Simulation summary

r²SCAN with HSE06's shift gives (HfO2)0.59(TiO2)0.41 glass (remark: a learned potential made the glass) a theoretical Tauc optical gap of 4.184 eV and a real part of the refractive index at 633 nm of 2.213.

r²SCAN+U predicts that SrMoSbO6 in P-31c (at 600 K) has a lattice contribution to the thermal conductivity of 1.8 W/(m K), an isotopically pure κph of 1.8 W/(m K), a κL at 100 nm grain size of 1.6 W/(m K), a thermal diffusivity due to phonons of 0.68 mm²/s, an isochoric heat capacity Cv of 2.65 MJ/(m³ K) and a heat-capacity-weighted anharmonic phonon linewidth as a percentage of frequency of 7.7.

PET-OMat-S (machine-learned potential) predicts that InCuNiNb in F-43m (keeping the HfNiCuIn lattice) (remark: without LO-TO splitting) has a top zone-centre optical mode of 168 cm^-1.

r²SCAN+U+rVV10 gives MnNaKBr4 in P2_1/m a distance to the convex hull of 64 meV/atom and a ρ of 3.35 g cm⁻³.

r2SCAN predicts that Mo2TaHf in P4/mmm has an unscreened plasma energy of the conduction electrons of 7.45 eV, a minimum Drude plasma frequency over polarization directions of 7.26 eV, a lowest plasmon energy of 14.48 eV, a −Re(ε)/Im(ε) at a wavelength of 633 nm of 0.43, a solar absorptance of an opaque sample of 33 % and a fraction of daylight transmitted by a 10-nm-thick film of 34 %.

GFN1-xTB (tight binding) gives Ge2Si in P3m1 ((0001) biaxial strain, ε = -2.25%) a V/N of 22.8 Å^3/atom.

r2SCAN predicts that GaAg3Ba2 in Imm2 has a shortest Ag–Ga bond length of 2.66 Å, a NN Ag–Ag separation of 2.82 Å and a shortest Ba–Ag bond length of 3.48 Å.

r²SCAN+rVV10 gives Nb2NaPS10 in C2/c an in-plane electron effective mass of 8.5 m0, a conduction-band density-of-states effective mass of 9.4 m0, an effective density of states at the conduction band edge at 300 K of 7.3e+20 cm⁻³, an energy of the next conduction band above the lowest one of 0.00 eV, a hole effective mass of 7.2 m0 and an in-plane effective mass of holes of 5.4 m0.